Simulation summary

compound; symmetry; case; functional; remark; result; observed
Rb2CuAuCl6; I4/mmm; (100) surface, 3.5 Å film; r²SCAN+D3(BJ); -; surface ionization energy 5.5 eV; -
Ga2AsSb; Cm; -; hybrid DFT (HSE06); -; computed smallest direct gap 0.711 eV; GaAs0.5Sb0.5 (alloy, F-43m): band gap = 0.81 eV
barium calcium selenide Ba₂CaSe₃; P-3m1; -; AM05; -; computed smallest direct gap 2.310 eV; -
Tl2SrCr2O8; R-3m; -; DFT (r2SCAN); -; "energy above the hull (EAH) 2 meV atom⁻¹; cohesive energy (E_coh) 4.75 eV per atom; density ρ 5.89 g/cm^3; energy of formation including the spin-orbit interaction -1.978 eV per atom"; -
TiCo₂Cu intermetallic; Fm-3m; -; DFT (r2SCAN); -; "real part of the dielectric function at 633 nm 5.2; imaginary part of the dielectric constant at a wavelength of 633 nm 22"; -
Fd-3m TiW(110) [bcc (110)] on F-43m CuBr(110); -; -; r²SCAN+rVV10 with HSE06 band edges; this method failed a lab check: a barrier's change between two metals on one substrate; "Schottky barrier height for electrons 1.19 eV; Schottky barrier height for holes 0.99 eV"; -
VGa₂ intermetallic; Fddd; -; rMS-RPBEl; -; electronic DOS in a window of about ±0.4 eV centered on the Fermi energy 0.698 states/eV per atom; -
YSbS3; P21/m; interstitial Sb, in the growth that favours it most; r²SCAN+rVV10 with HSE06 band edges; further charges may be stable; "formation energy in the +3 charge state with the Fermi level at the valence band maximum -0.31 eV; formation energy in the +2 charge state with the Fermi level at the valence band maximum 1.06 eV; formation energy in the +1 charge state with the Fermi level at the valence band maximum 0.98 eV"; -
PtHf₃S₃Se₅; P3m1; under biaxial strain of +2% in the (0001) plane, other dimensions fixed; r²SCAN+rVV10; -; softest optical mode frequency at q = 0 (negative if unstable) 14.73 1/cm; -
B-Ta₂O₅; -; p-type transport; r²SCAN + SOC; -; "Seebeck coefficient α for a doping density of 1e+18/cm³ at 900 K 817 μV/K; Seebeck coefficient α for a doping density of 1e+19/cm³ at 900 K 619 μV/K; Seebeck coefficient α for a doping density of 1e+20/cm³ at 900 K 421 μV/K; Seebeck coefficient α for a doping density of 1e+21/cm³ at 900 K 227 μV/K"; -
beryllium aluminum phosphide BeAl₂P₂; P6₃/mmc; -; DFT (PBEsol); -; softest optical mode frequency at q = 0 (negative if unstable) 11.61 1/cm; -
yttrium titanium gallium carbide Y₂Ti₄Ga₃C₃; C2/c; -; DFT (r2SCAN); -; "per-atom electron population of the occupied Y(4d) states 2.1; per-atom electron population of the occupied Ti(3d) states 2.7; occupied Ti 3d band center relative to the Fermi level -2.31 eV; per-atom electron population of the occupied Ga(4s) states 1.1; occupied Ga 4s band center relative to the Fermi level -6.56 eV; per-atom electron population of the occupied Ga(4p) states 2.4"; -
lithium iron aluminum hydride LiFeAlH₆; P312; -; DFT (r2SCAN); -; first-stage gravimetric H₂ release capacity 4.73 %; -
TiNi₆Zn₅ intermetallic; Cmmm; (100) slab, ISPIN = 1; DFT (r2SCAN); -; γ_surf 1.9 J m⁻²; -
CrVSe4; P2/m; -; r²SCAN+rVV10; -; "average atomic basin volume of chromium from Bader analysis 9.9 Å^3; average atomic basin volume of vanadium from Bader analysis 9.6 Å^3; average atomic basin volume of selenium from Bader analysis 26.4 Å^3"; -
lanthanum titanium oxide La₃TiO₆; Cmc2₁; -; r²SCAN+U; -; "spontaneous polarization 24.9 μC/cm2; upper-bound estimate of the polarization reversal barrier Eb 123 meV atom⁻¹"; -